| formula | space group | functional | holes' deformation potential [eV] |
|---|---|---|---|
| Ba$_{3}$(BO$_{3}$)P | P6$_{3}$/mmc, #194 | strained cells' levels (r²SCAN, without spin-orbit coupling) | 2.6 |